First-principles data

Task: estimate the r2SCAN+rVV10 result for Cs6PbS4 (space group P63mc).
Answer: energy above hull 0.0 meV/atom, cohesive energy 3.04 eV/atom, density 4.35 g/cm³ and formation energy with spin-orbit coupling -1.198 eV/atom

Q: What does HSE06 hybrid DFT give for GeMg2N4Sn (space group #31) (-1.5% [100] uniaxial strain)?
A: The volume is 12.6 Å³ per atom.

Q: What does r2SCAN+rVV10 give for BaCl3Rb (space group #161)?
A: The volume is 37.8 Å³ per atom.

Task: estimate the r2SCAN meta-GGA result for 119Sn Mössbauer spectroscopy of InLa3Sn3 (space group #12).
Answer: mean isomer shift against CaSnO3 or SnO2 2.00 mm/s

Q: What does r2SCAN meta-GGA give for Ga4La2Pt3Ti (space group #115)?
A: The mean Bader basin volume (La) is 21.5 Å³, the mean Bader basin volume (Ti) is 12.6 Å³, the mean Bader basin volume (Pt) is 25.8 Å³ and the mean Bader basin volume (Ga) is 16.2 Å³.

Task: estimate the optB88-vdW result for GaLaPdSi (space group #160).
Answer: formation energy -0.78 eV per atom

Q: What does r2SCAN meta-GGA give for AuFeLa2N (space group #123)?
A: The magnetic moment is 0.00 μB per atom.

Task: estimate the HSE06 hybrid DFT result for Mo5V3 (space group #123) (-1.5% (001) biaxial strain).
Answer: volume 14.1 Å³ per atom

Q: What does r2SCAN meta-GGA give for Cd3Nb (space group #221)?
A: The density is 9.166 g/cm³, the mean distance to the nearest neighbour is 3.020 Å, the lattice constant a is 4.271 Å and the mean distance from the Cd site to its 12 nearest neighbours is 3.020 Å.
Measurements on it find a = 4.215 Å (ordered Cu3Au type).

Task: estimate the r2SCAN meta-GGA result for Cs2LuO4Tm (space group #164).
Answer: formation energy -2.91 eV per atom

Q: What does HSE06 hybrid DFT give for N3TaW2 (space group #155)?
A: The elastic constant C33 is 786.2 GPa, the elastic constant C44 is 172.2 GPa, the Poisson's ratio (Hill average) is 0.279, the longitudinal speed of sound in a polycrystal is 6.532 km/s, the transverse speed of sound in a polycrystal is 3.614 km/s and the elastic Debye temperature is 552.1 K.

Q: What does r2SCAN+rVV10 give for Pnma Nd2S3(100) on Pm-3m Ca3PN(110)?
A: The work of separation is 0.95 J/m² and the shortest distance across is 2.22 Å.

Q: What does DFT (PBEsol) give for LaOs4Y (space group #216)?
A: The formation energy is -0.08 eV per atom.

Q: What does r2SCAN+D3(BJ) give for a neutral H interstitial in Mg2Ga2S5 (space group P-3m1) (36-atom cell)?
A: The largest shift of a host atom is 0.351 Å.

Q: What does r2SCAN+rVV10 give for AlOCl (space group Pmmn) (at 600 K)?
A: The cubic forces at classical thermal displacements percent of harmonic is 17, the four phonon percent of heat carrying phonons scattering is 11 and the tunnelling percent of conductivity is 4.

Task: estimate the HSE06 hybrid DFT result for Ba2CdO6W (space group #225) (lattice fixed to that of Ba2ZnWO6).
Answer: computed smallest direct gap 4.856 eV

Task: estimate the G0W0@r2SCAN, plus r2SCAN's shift by spin-orbit coupling result for δ-Y2S3 (space group P21/m) (on the r2SCAN structure).
Answer: computed least direct gap 2.90 eV
When it is measured, the band gap is 2.58 eV (monoclinic).

Q: What does r2SCAN+rVV10 shifted to the HSE06 gap give for vanadium oxytrifluoride (VOF3) (space group #33)?
A: The refractive index at 589 nm (along a) is 1.86, the refractive index at 589 nm (along b) is 1.89 and the refractive index at 589 nm (along c) is 1.84.

Q: What does r2SCAN meta-GGA give for diniobium carbide (Nb2C) (space group #60)?
A: The absorption of a small sphere in water (400 to 700 nm) is 12 μm²/μm³ and the absorption of a small sphere in water (700 to 1350 nm) is 4.4 μm²/μm³.

Task: estimate the r2SCAN+rVV10 result for MnPt5 (space group #65).
Answer: volume 14.9 Å³ per atom

Task: estimate the r2SCAN+rVV10 result for ordered GeTe0.5Se0.5 (space group #6).
Answer: interband ε2 (3 eV) 16 and interband ε2 (5 eV) 6.3

Task: estimate the r2SCAN+rVV10 result for Al2CaSe4 (space group #66).
Answer: lattice thermal conductivity along a at 300 K by the Boltzmann equation in r2SCAN 3.96 W/(m K), lattice thermal conductivity along b at 300 K by the Boltzmann equation in r2SCAN 1.51 W/(m K), lattice thermal conductivity along c at 300 K by the Boltzmann equation in r2SCAN 1.56 W/(m K), free path beyond which half of the heat is carried at 300 K by the Boltzmann equation in r2SCAN 15.6 nm, mean lattice thermal conductivity with one isotope of each element at 300 K by the Boltzmann equation in r2SCAN 2.37 W/(m K) and share of the heat-carrying phonons' scattering that is by four-phonon collisions at 300 K by the Boltzmann equation in r2SCAN 9.9 %

Q: What does r2SCAN meta-GGA give for Ag2AuGaZn (space group #11)?
A: The electrons per atom (filled shells, Ag 4d) is 9.8, the band centre from the Fermi level (filled shells, Ag 4d) is -5.20 eV, the electrons per atom (filled shells, Au 5d) is 9.7, the band centre from the Fermi level (filled shells, Au 5d) is -5.07 eV, the electrons per atom (filled shells, Zn 3d) is 10 and the band centre from the Fermi level (filled shells, Zn 3d) is -7.82 eV.

Task: estimate the r2SCAN meta-GGA result for Sr2AlNbO6 (space group Fm-3m) (+1.6% uniaxial strain along [110]).
Answer: lowest optical phonon at the zone centre (negative if imaginary) 16.06 cm⁻¹, mean electronic relative permittivity 4.237 and long-wavelength refractive index (mean over directions) 2.058